Calculated properties

At the LDA level, AgReO4 in P3_121 (compare: structure) shows a calculated Eg (LDA) of 2.03 eV.
At the LDA level, Ti2MoSi6 in C222 (compare: mixture) shows a calculated Eg (LDA) of 0.00 eV.